Simulation summary

Formula, Space group, Method, Visible light transmission (VLT) through a 10 nm film [%], Width of the photon-energy range with hyperbolic dispersion [eV], avg. Im ε_inter for λ from 800 to 2500 nm
In3SnO6, #148, r²SCAN, 98, 0.00, 0.08
Ca2Ga, #189, r²SCAN, 45, 0.22, 29
Sr3Ag3Zn2, #63, r²SCAN, 36, 0.00, 40
strontium, #194, r²SCAN, 55, 0.00, 27
Ca2InBiN, #123, r²SCAN, 21, 0.44, 7.1